chalcopyrite AgGaS2, +3% (110) biaxial strain | HSE | minimum optical phonon frequency ω_min at the Γ point (imaginary modes negative): 38.73 cm^-1
HfTeS4 (C2/m, no. 12) | r²SCAN+rVV10 shifted to the HSE06 gap | threshold energy for direct absorption of 10 per micrometer: 2.04 eV | ideal solar conversion efficiency of a 0.5 micron thick PV cell without phonon-assisted absorption: 25.7 %
C18H14N2O4 (P-1, no. 2) | r²SCAN+rVV10 | elastic constant C24: -26.2 GPa | elastic constant C25: 20.7 GPa | elastic constant C26: -35.8 GPa | elastic constant C34: -3.8 GPa | elastic constant C35: 4.3 GPa | elastic constant C36: -5.2 GPa
olivine LiFePO4 | r²SCAN+U | E_f: -2.30 eV per atom; vs lab value: formation enthalpy -2.393 eV/atom (triphylite, 298 K)
Ca2Cu4Ga3Ge (P-4m2, no. 115) | r²SCAN | unscreened intraband plasma energy: 5.45 eV | minimum Drude plasma frequency over polarization directions: 2.71 eV | ħω of the lowest plasmon: 13.35 eV | −ε′/ε″ (633 nm): 1.2 | total solar absorptance of an opaque surface: 28 % | visible light transmission (VLT) through a 10 nm film: 33 %
Rb2CuPuBr6 (C2/m) | r²SCAN+rVV10 | ΔE_hull: 58 meV per atom | atomization energy per atom: 3.47 eV per atom | D_calc: 4.85 g/cc | spin-orbit-corrected formation energy per atom: -1.627 eV per atom
CsK2PtO2 (Pnnm, no. 58) | r²SCAN+rVV10 | O 2p PDOS per atom integrated over occupied states: 5.1 | VBM-referenced center of mass of the occupied O 2p partial DOS: -3.34 eV
BaMnO3 (P63mc, no. 186), lattice parameters and atomic positions from r2SCAN+U | HISS | calculated smallest direct gap: 4.56 eV
Ca6Mg5Al (Immm, no. 71) | r²SCAN | V/N: 30.2 Å3/atom
Na4MgGe2Se6 (C2, no. 5) | r²SCAN | magnetic moment per atom: 0.00 μB per atom
CdHf2TeO8 (Cmmm) | r²SCAN | ΔE_hull: 34 meV per atom | atomization energy per atom: 5.70 eV per atom | D_calc: 8.02 g/cc | spin-orbit-corrected formation energy per atom: -2.456 eV per atom
RbLiScBr5 (C2/c, no. 15) | r²SCAN+rVV10 | ΔE_hull: 43 meV per atom | atomization energy per atom: 3.65 eV per atom | D_calc: 3.54 g/cc
Al3NTe3 (P-3m1) | r²SCAN+rVV10 | E_f: -0.54 eV per atom
(110)-oriented CuAs2O6 surface (C2/c, no. 15), terminated by O (out of AsO) over As (out of AsO) and 2 O, from the bulk band edges | r²SCAN | conduction band minimum below the vacuum level: 7.39 eV
Ta3RuRh2 (P4/mmm, no. 123) | r²SCAN | Ta 5d PDOS per atom integrated over occupied states: 3.8 | occupied Ta 5d band center relative to the Fermi level: -2.86 eV | Ru 4d PDOS per atom integrated over occupied states: 7.3 | occupied Ru 4d band center relative to the Fermi level: -3.03 eV | Rh 4d PDOS per atom integrated over occupied states: 8.2 | occupied Rh 4d band center relative to the Fermi level: -3.27 eV
CaZrO3 (R3c, no. 161) | r²SCAN | Zr 4d PDOS per atom integrated over occupied states: 1.8 | VBM-referenced center of mass of the occupied Zr 4d partial DOS: -2.49 eV | O 2p PDOS per atom integrated over occupied states: 5.1 | VBM-referenced center of mass of the occupied O 2p partial DOS: -1.43 eV
MgRh4Zn2Al (P4/mmm, no. 123) | r²SCAN | elastic constant C11: 313 GPa | elastic constant C12: 99.0 GPa | elastic constant C13: 132 GPa | elastic constant C33: 266 GPa | elastic constant C44: 106 GPa | elastic constant C66: 71.2 GPa
eta-AuSn4 (Ccce, no. 68) | r²SCAN (remark: metallic, and in good metals electrons carry most of the heat) | electronic thermal conductivity κe at 300 K estimated using the Wiedemann-Franz law: 23 W/mK | glass limit of κ_lat: 0.35 W/mK
ordered Mg0.25Cd0.5Zn0.25O (Pmm2, no. 25) | GGA-PBEsol | compression modulus: 117 GPa
C3H6MoN2O6 (P21/m, no. 11), at 4.5 gigapascals | r²SCAN+rVV10 | calculated minimum vertical band gap: 2.689 eV
YNiO3 (R-3c, no. 167) | r²SCAN+U | local magnetic moment on Ni: 1.15 μ_B | local magnetic moment on O: -0.07 μ_B; vs lab value: YNiO3 (phase not stated): ordered moment 1.4 μB (for Ni, Ni2+ site, expanded octahedra, neutron diffraction)
Ba2Au4AlSi3 (P-4m2) | r²SCAN | barium 5d density of states at the Fermi energy per eV per barium atom: 0.46 | gold 5d density of states at the Fermi energy per eV per gold atom: 0.11 | aluminum 3p density of states at the Fermi energy per eV per aluminum atom: 0.46 | silicon 3p density of states at the Fermi energy per eV per silicon atom: 0.47
C16H24AgKN4O12 (I4/m, no. 87) | r²SCAN+rVV10 shifted to the HSE06 gap | long-wavelength refractive index: 1.70 | ε_inf: 2.90 | refractive index at 589 nm: 1.74 | birefringence in the long-wavelength limit: 0.131 | birefringence at 589 nm: 0.128 | Abbe number: 23
Hf5CuPb3 (P63/mcm, no. 193), Ta dopant on a Hf site (8-fold site), with 10% tantalum | r²SCAN-L | density of states within about 0.4 eV of the Fermi energy: 0.693 states/eV per atom